DFT results

Compound, Space group, Functional, Remark, Computed energy difference ΔE (absorption onset minus band gap) [eV], Direct absorption onset at α = 10 μm⁻¹ [eV], α_dir(589 nm) [per μm], "Ideal solar cell efficiency η (thickness L = 0.5 μm, direct absorption) [%]"
O8 Pb1 U3, P-1, r2SCAN+U shifted to the HSE06 gap, -, 0.11, 2.39, 2.8, 21.5
Co3 I7 Te1, P1, r2SCAN+U+rVV10 shifted to the HSE06 gap, -, 0.05, 0.72, 7.0, 19.6
In3 Pm2 Se6 Tb1, C2/m, r2SCAN+rVV10 shifted to the HSE06 gap, 4f levels left out, 0.99, 2.84, 2.3, 9.2
K2 Li2 Pu1 Se4, C2/m, r2SCAN+rVV10 shifted to the HSE06 gap, -, 0.24, 2.14, 8.4, 23.8